Computed values

ScLa3Si2 in Immm was studied in DFT-r2SCAN, where its site moments (Sc) equals 0.34 μB and its site moments (Si) equals -0.05 μB.